{"compound": "orthorhombic La3Sc4Ga4", "space_group": "No. 71", "method": "DFT (r2SCAN)", "Fermi-level density of states [per eV per atom]": 0.64}
{"compound": "orthorhombic TaIrPd", "space_group": "No. 63", "method": "DFT (r2SCAN)", "Fermi-level density of states [per eV per atom]": 0.32}